When Ti3S (I-4) is calculated with DFT-r2SCAN, the theoretical energy band gap is 0.00 eV. Experiment gives Ti3S (phase not stated) a band gap of 0 eV (metallic, no gap).

When Au8Ge2Bi (C2/m) is calculated with DFT-r2SCAN, the germanium electric field gradient (EFG) asymmetry parameter is 0.99, the absolute value of the nuclear quadrupole coupling constant of germanium is 20.7 MHz, the position of the highest-frequency peak in the germanium NQR spectrum is 3.16 MHz, the principal EFG component V_zz at the Bi site is -19.3 ×10²¹ V/m² and the bismuth electric field gradient (EFG) asymmetry parameter is 0.45.

We ran PBE+D3 on Pd(IO3)2 (Pbca) and found that its formation energy is -0.30 eV per atom.

When a largely disordered Al3Ir/Al2O3 gate stack, with 2 O/nm² at the interface is calculated with r2SCAN with HSE06 band edges (remark: a learned potential made the glass; doubtful), the Schottky barrier to the valence band is 4.847 eV.

We ran DFT-PBEsol on W5Si3 (I4/mcm) (-0.8% biaxial strain in the (110) plane) and found that its V/N is 14.0 Å3/atom.

When ordered Hf0.5Ti0.5Si2C3 (Cm) is calculated with DFT-PBEsol, the onset of the high-absorption region (α ≥ 10/μm) is 2.309 eV, the R at 589 nm is 37.20 %, the refractive index at 589 nm is 4.113, the k at 589 nm is 0.236, the refractive index at 193 nm is 2.103 and the k at 193 nm is 1.834.

We ran DFT-r2SCAN on TaNi3S4 (P-43m) and found that its Re(ε) at 633 nm is 2.8 and its imaginary part of the dielectric function at 633 nm is 3.2.

We ran DFT-r2SCAN on LaCuAg3Si2 (Amm2) and found that its a-axis lattice constant is 4.202 angstrom, its b-axis lattice constant is 4.316 angstrom, its c-axis length is 14.08 angstrom, its density is 7.572 g/cm3, its average nearest-neighbor distance is 2.591 angstrom and its minimum first-shell distance around Ag is 2.525 angstrom.

We ran DFT-r2SCAN on LaCrB4 (Pbam) and found that its La 5d projected DOS at the Fermi level (states/eV per La atom) is 0.12, its La 4f projected DOS at the Fermi level (states/eV per La atom) is 0.011, its Cr 3d projected DOS at the Fermi level (states/eV per Cr atom) is 0.11 and its B 2p projected DOS at the Fermi level (states/eV per B atom) is 0.013.

When BiScCr2O6 (R3) is calculated with r2SCAN+U and HSE06, the highest electromechanical coupling k² in the thickness-shear mode is 3.8 %, the thin-film piezo coefficient e31f (max.) is 0.95 C/m² and the energy harvesting figure of merit in the optimum orientation is 4.3 GPa.

We ran DFT-r2SCAN on BaLa2O4 (Cmcm) and found that its theoretical E_g^dir is 3.13 eV.

When Cs2HfF6 (P-3m1) is calculated with PBEsol, harmonic, on the crystal relaxed again in that (remark: without LO-TO splitting), the ω_max(Γ) is 572 cm-1.

We ran DFT-PBEsol on Mg6TeSe5 (C2/m) (remark: without LO-TO splitting) and found that its ω_max(Γ) is 326 cm-1.

When a-Si0.52La0.29Zr0.19O1.03N0.55 is calculated with r2SCAN+rVV10 (remark: a learned potential made the glass), the density is 4.60 g/cm3.

When Mg5In6Bi (Immm) is calculated with DFT-r2SCAN (remark: metallic, and in good metals electrons carry most of the heat), the bulk/shear modulus ratio is 4.75, the longitudinal wave velocity is 3.16 km s⁻¹, the shear wave velocity is 1.28 km s⁻¹, the mean sound velocity v_m is 1.45 km s⁻¹, the Debye temperature is 150 K and the minimal lattice thermal conductivity (k_min) is 0.38 W m⁻¹ K⁻¹.

When Cs2RbIrO4 (I-4m2) is calculated with DFT-r2SCAN, the in-plane (ab) hole effective mass is 25 m₀ and the hole mass parallel to the c-axis is 17 m₀.

When Ti4V2O13 (C2/c) is calculated with a learned potential, on a structure that the potential relaxed and DFT didn't, the volume of the MLFF-optimized structure without DFT optimization is 10.26 Å3/atom, the E_f (MLIP energy and geometry, not DFT-relaxed) is -2.899 eV per atom and the machine-learned force field energy above the hull of competing phases (MLFF-optimised geometry, not optimised by DFT) is 21 meV/atom.

We ran DFT-r2SCAN on ZrCoNiAl (F-43m) and found that its magnetic moment per atom is 0.50 μ_B/atom.

We ran DFT-r2SCAN on Cu3(PO4)2 (P-1) and found that its constant-volume specific heat (Cv, 298 K) is 0.573 kJ/(kg K).

When the (100) surface of KRh8Ga6Bi2 (P4/mmm) is calculated with DFT-r2SCAN, the workfunction is 4.21 eV.

We ran DFT-HSE06 on Pt7Ag (Fm-3m) and found that its V/N is 15.3 Å3/atom.

We ran DFT (LDA) on ZnZr4In5 (P4/mmm) and found that its average DOS within approximately ±0.2 eV of the Fermi level is 0.614 states/eV per atom.

We ran r2SCAN+rVV10 with HSE06 band edges on the point defect La_{Ba} in ordered BaSe0.25S0.75 (Cmmm) (4g (0.24, 0, 0)) (remark: further charges may be stable) and found that its (+/0) CTL above the VBM is 2.96 eV and its donor ionization energy (+/0) is 0.04 eV.

When the (210) surface of Ba2YReO6 (Fm-3m) is calculated with DFT-r2SCAN, the E_surf is 1.28 J/m².

When Ba3Ni6V2O8(AsO4)4 (P1) is calculated with r2SCAN+U, the m*_DOS (electrons) is 14 m₀, the effective density of states in the conduction band at 300 K is 1.3e+21 cm^-3, the separation between the lowest conduction band and the next one of the same spin is 0.05 eV, the energy separation to the opposite-spin conduction band minimum is 0.03 eV, the valence-band hole effective mass is 5.4 m₀ and the valence band DOS mass is 8.7 m₀.

When Hf6ZnSe2 (P-62m) is calculated with DFT-r2SCAN, the Re(ε) at 633 nm is -1.9 and the imaginary part of the dielectric function at 633 nm is 28.

When Lu4Hf3O12 (P-1) (at T = 600 K) is calculated with DFT-r2SCAN, the ω at 50% κ_ph accumulation (100 nm grains) is 63 cm-1 and the ω at 90% κ_ph accumulation (100 nm grains) is 225 cm-1.

We ran PET-MAD-S 1.6 (machine-learned potential) on Pb6S5Se (C2/m) and found that its K_0 is 55 GPa.

We ran r2SCAN+U on NiVO(AsO4) (C2/c) and found that its K_0 is 138 GPa.

We ran DFT-r2SCAN on the Ni2Si/CdS(10-10) metal-semiconductor junction and found that its areal energy density of the interface is 1.73 J/m².

We ran DFT-r2SCAN on Hf6FeSn2 (P-62m) and found that its ω_p is 3.76 eV, its rms electron group velocity at E_F is 3.91 ×10⁵ m/s, its electrical resistivity times electron MFP is 14.7 ×10⁻¹⁶ Ω m², its ħω_p,min is 1.99 eV, its maximum plasma frequency is 5.87 eV and its electrical resistivity times electron mean free path (ρ·λ) for transport along the best axis is 6.48 ×10⁻¹⁶ Ω m².

When LaNiNpO6 (P-31c) is calculated with DFT-HSE06, the largest magnitude of the magnetisation integrated over one Ni-centred atomic sphere is 1.69 Bohr magnetons.